compound & space group & functional & remark & result \\
\hline
La-Ni-Zn compound LaNi$_{2}$Zn$_{2}$ & I4/mmm & r2SCAN meta-GGA & - & wavelength of the reflectance dip 390 nm; reflectance at the dip minimum 58 % \\
HfO$_{2}$(010) [Pbca] grown on Mo(100) [Im$\bar{3}$m] & - & r2SCAN+rVV10 & an idealized interface; this method failed its lab check & ion-clamped inverse interfacial capacitance C$_{i}$⁻¹ -1.6 m²/F; excess equivalent oxide thickness Δt$_{eq}$ at fixed ionic positions -0.5 Å \\